compound & space group & system & functional & median MFP of heat-carrying phonons [nm] & median heat-carrier speed [km s⁻¹] & median lifetime of heat-carrying phonons [ps] \\
\hline
tetragonal Hf1 O6 Ta1 V1 & P42nm & at 300 kelvin & r2SCAN+U & 48 & 3.0 & 12 \\
orthorhombic Ba1 N2 V1 & Cmce & at 300 kelvin & r2SCAN & 9.7 & 2.5 & 5.4 \\
trigonal Ba3 Sb2 & P-3m1 & at 600 kelvin & r2SCAN+rVV10 & 9.2 & 1.6 & 5.0 \\
double perovskite Sr2InSbO6 & - & at 600 kelvin & r2SCAN & 11 & 3.1 & 3.3 \\
orthorhombic Cs1 Nd1 Te3 Zn1 & Cmcm & at 300 kelvin & r2SCAN+rVV10 & 12 & 1.3 & 9.6 \\
NiScGaO4 & Imma & at 600 K & r2SCAN+U & 77 & 3.9 & 17 \\
MgCd2O3 & Cc & at 300 K & r2SCAN & 71 & 2.4 & 28 \\
Rb2PtC2 & P-3m1 & at 300 K & r2SCAN & 18 & 6.0 & 4.0 \\
monoclinic Cu2 Ge1 Ni1 O4 & P2/m & at 300 kelvin & r2SCAN+U & 150 & 3.8 & 40 \\
monoclinic Ba6 Pd1 Se5 & C2/m & at 600 kelvin & r2SCAN+rVV10 & 16 & 1.7 & 9.1 \\
cubic Al1 Fe1 Nb1 Ru1 & F-43m & at 300 kelvin & r2SCAN & 79 & 3.6 & 18 \\
beta′-MoO3 & - & at 300 kelvin & r2SCAN & 8.7 & 3.0 & 2.8 \\
orthorhombic Ga1 In1 S2 Se1 & Cmc21 & at 300 kelvin & r2SCAN+rVV10 & 77 & 2.1 & 31 \\
spinel Y2CdSe4 & Fd-3m & at 300 kelvin & r2SCAN+rVV10 & 99 & 2.0 & 51 \\
orthorhombic Ca1 Mo2 O4 & Pmmn & at 300 kelvin & r2SCAN+U & 49 & 3.2 & 14 \\
NbO2 & C2/m & at 600 K & r2SCAN & 22 & 3.0 & 5.2 \\